Simulation summary

[r²SCAN+U] Ca2TaMoO6 (P21/m): magnetic moment = 0.00 μB/atom
[r²SCAN] D023 TiAl3: mean ε2 over 800–2500 nm (interband only, no Drude term) = 27
[r²SCAN] Fe3Co (P-1): product of resistivity and electron mean free path along the least favourable axis = 12.6 ×10⁻¹⁶ Ω m², spin polarization of the current = 78 %
[r²SCAN] K2FePu3O12 (C2/m): E_hull = 110 meV/atom, cohesive energy of the solid = 5.13 eV atom⁻¹, crystallographic density Dx = 5.71 g/cc, energy of formation including the spin-orbit interaction = -2.424 eV atom⁻¹